DFT results

According to PET-OMat-S (machine-learned potential), Al₃Cu₂Sc (P6/mmm) has a unit cell volume of 95.60 Å³ and a number of atoms in the cell of 6.
According to PET-OMAD-S (machine-learned potential), Ge₃Si₃N₈ (R3) has a unit cell volume (hexagonal axes) of 438.3 Å³ and a number of formula units Z of 3.
At the r²SCAN level, Al₂Rh₃Mn (P3̄m1) shows a unit cell volume (Z = 1) of 80.82 Å³.
According to r²SCAN, hexagonal ReB₂ has a unit cell volume of 54.69 Å³, a number of formula units Z of 2 and a volume per atom of 9.114 Å³.
At the r²SCAN level, RuInBa₂O₆ (Fm3̄m) shows a unit cell volume (40 atoms) of 554.8 Å³.
At the r²SCAN+U level, TiFe₃O₆ (P1) shows a unit cell volume (10 atoms) of 103.6 Å³.
According to SevenNet-l3i5 (machine-learned potential), Pb2ZrSnO6 (Amm2) has a unit cell volume of 296.2 Å³, a number of formula units Z of 2 and a volume per atom of 14.81 Å³.
According to PBE, wurtzite GaAs has a unit cell volume (Z = 2) of 95.95 Å³ and a volume per atom of 23.99 Å³.
According to GFN1-xTB (tight binding), Ga₅Al₃As₇Sb (Pm) has a unit cell volume of 379.0 Å³ and a number of atoms in the cell of 16.
At the HSE06 level, CoNi2Ga3 (P4/mmm) shows a unit cell volume (Z = 1) of 70.93 Å³ and a volume per atom of 11.82 Å³.
According to r²SCAN, Ir2PtGe4 (C2/m) has a unit cell volume of 250.3 Å³, a number of atoms in the cell of 14 and a volume per atom of 17.88 Å³.
At the HSE06 level, Al₄Zn₃Sr (P4/mmm) shows a unit cell volume (Z = 1) of 157.3 Å³ and a volume per atom of 19.67 Å³.
According to r²SCAN, SnPt₂Sb (P6̄m2) has a unit cell volume (Z = 1) of 82.16 Å³.
According to r²SCAN, InCo₃Y₃ (Cmcm) has a unit cell volume of 567.8 Å³ and a number of atoms in the cell of 28.
At the PBE level, Al₂NiRu (P4/mmm) shows a unit cell volume of 51.75 Å³ and a number of formula units Z of 1.
At the LDA level, Ni₂TaTiSi₄ (Pmm2) shows a unit cell volume (8 atoms) of 102.5 Å³ and a volume per atom of 12.81 Å³.